Simulation summary

PET-OMat-S (machine-learned potential) run on CaHfNbIr2 in I-4m2 (remark: without LO-TO splitting) finished: highest zone-center phonon frequency = 212 cm⁻¹
r²SCAN run on Zr2Zn2InAl in P-6m2 finished: elastic constant (C11) = 201 GPa, elastic constant (C12) = 69.3 GPa, elastic constant (C13) = 72.5 GPa, elastic constant (C33) = 163 GPa, elastic constant (C44) = 88.8 GPa
r²SCAN run on DyPd2Ga in Pnma, (100) surface, ending in Dy over Ga finished: surface energy = 1.43 J/m²
r2SCAN+rVV10 run on C13H21NaO4 in P1 finished: electrons per atom (filled shells, H 1s) = 0.7, band centre from the valence band top (filled shells, H 1s) = -5.10 eV, electrons per atom (filled shells, C 2p) = 2.9, band centre from the valence band top (filled shells, C 2p) = -4.27 eV, electrons per atom (filled shells, O 2p) = 4.9, band centre from the valence band top (filled shells, O 2p) = -3.40 eV